First-principles data

| compound | space group | theory | band gap pressure coefficient [meV/GPa] | computed band gap volume deformation potential [eV] | computed direct-gap volume deformation potential a_V [eV] | bulk modulus [GPa] |
|---|---|---|---|---|---|---|
| AgGaP2S6 | C2, no. 5 | r2SCAN+rVV10 | -19.6 | 0.54 | -0.50 | 27.5 |